Calculated properties

r²SCAN with HSE06 band edges run on TmNa2RbF6 (space group R3), hydrogen in an interstitial position (H_i), Δμ at the growth limit of lowest defect ΔH_f finished: formation energy (E_F = E_g/2) = 0.77 eV
r²SCAN+rVV10 with HSE06 band edges run on AlCuBr4 (space group P-42c), bromine self-interstitial (Br_i), in equilibrium with the competing phases the host would decompose into finished: formation energy (E_F = E_g/2) = 1.56 eV